DFT results

Formula & Space group & Functional & Thermal expansion coefficient along the c axis at 300 K from a machine-learned potential [×10⁻⁶ K⁻¹] \\
\hline
ScAl$_3$Se$_6$ & P$\bar{3}$1c & a learned potential, quasi-harmonic to first order, on a structure that the potential relaxed and DFT didn't & 4.7 \\